Computed values

PrOI [P4/nmm, #129] / r2SCAN+rVV10 / bulk modulus 34 GPa
Sc6As3Te2Se [C2/m, #12] / r2SCAN / ρ_calc 5.175 g/cm3 / mean nearest-neighbor separation 2.738 angstrom / lattice parameter along the a axis 6.843 angstrom / cell length b 11.84 angstrom / unit-cell parameter c 6.949 angstrom / lattice angle β of the conventional cell 109.2 degrees
Nb4CrRu3 [P4/mmm, #123] / r2SCAN / bulk modulus 240 GPa
beta-BaCu4S3 / r2SCAN shifted to the HSE06 gap / long-wavelength index of refraction 2.87 / ion-clamped dielectric constant 8.23 / 589 nm refractive index 3.14 / long-wavelength refractive-index anisotropy 0.244 / birefringence Δn at 589 nm 0.262 / optical absorption edge at 1 μm⁻¹ (direct transitions only) 1.47 eV